Simulation summary

According to PET-OMAD-S (machine-learned potential), MgHf3N (space group Pm-3m) has a lowest zone-center optical phonon frequency (negative if imaginary) of 130.2 1/cm, a directionally averaged linear coefficient of thermal expansion (CTE) at 300 K of 7.536 ppm/K, a macroscopic Grüneisen parameter at 300 K of 1.426, a heat capacity at constant pressure (300 K) of 111.15 J/(mol K) and an entropy at 298.15 K of 157.85 J/(mol K). At the r2SCAN level, SrAgAlGe2 (space group I-4m2, #119) shows a formation energy relative to the convex hull of 67 meV per atom, a cohesive energy Ec of 3.56 eV atom⁻¹, a DOS(EF) of 0.39 per eV per atom, a band-structure Sommerfeld coefficient γ_band of 4.55 mJ/(mol K²) and a mass per unit volume of 5.72 g/cm^3. At the PBEsol+DMFT level, SrPbCo4C4 (space group I422, #97) shows a linear specific heat coefficient γ of 15.42 mJ/(mol K²). According to r2SCAN+rVV10, In2BiAs (space group I-42d, #122) has a Cv(50 K) of 46.8 J/(mol K), a Cv(100 K) of 76.0 J/(mol K), a Cv(200 K) of 92.4 J/(mol K), a Cv(298 K) of 96.4 J/(mol K), a Cv(600 K) of 98.8 J/(mol K) and a Cv(1000 K) of 99.6 J/(mol K).